Co2Cu [P-3m1]
functional: MEAM (force field)
unit cell volume: 34.17 Å³
number of atoms in the cell: 3

Ti$_{2}$SbBi [R-3m]
functional: HSE06 hybrid DFT
unit cell volume (hexagonal axes, 12 atoms): 266.2 Å³
volume per atom: 22.19 Å³

Sn$_{2}$CdGd [P4/mmm]
functional: r2SCAN meta-GGA
unit cell volume: 99.96 Å³
number of formula units Z: 1

GaInMn$_{6}$C$_{2}$ [Fm-3m]
functional: HSE06 hybrid DFT
volume of the conventional unit cell: 589.7 Å³
number of formula units Z: 4

HgPd$_{2}$Rb$_{2}$ [R-3m]
functional: r2SCAN+rVV10
unit cell volume (hexagonal axes, 15 atoms): 581.2 Å³

Cu$_{4}$Ti$_{3}$ [I4/mmm]
functional: r2SCAN meta-GGA
cell volume (14 atoms): 191.8 Å³

CuMnAl$_{2}$ [P4/mmm]
functional: DFT (PBE)
conventional cell volume (4 atoms): 52.89 Å³

CdRuSc$_{2}$ [P4/mmm]
functional: r2SCAN meta-GGA
conventional cell volume (Z = 1): 76.64 Å³